1. SrTa₂Ir₂ (space group I4/mmm), wavelength: 633, thickness: 10: r2SCAN, for the best-conducting or the mean polarisation (remark: above a zero of ε1 at 1.45 eV that is too damped to count) lowest plasmon resonance energy (max-conductivity or avg. polarization) 14.64 eV
2. TaSe₃ (space group Pnma): r2SCAN, for the best-conducting or the mean polarisation (remark: above a zero of ε1 at 2.41 eV that is too damped to count) lowest plasmon resonance energy (max-conductivity or avg. polarization) 21.05 eV